Calculated properties

When a-Ge16Te50S34 (at.%) is calculated with r²SCAN+rVV10 (remark: a learned potential made the glass; the alloy has partly unmixed), the constant-volume specific heat (harmonic approximation, 500 K) is 0.281 J g⁻¹ K⁻¹ and the constant-volume specific heat (harmonic approximation, 600 K) is 0.284 J g⁻¹ K⁻¹.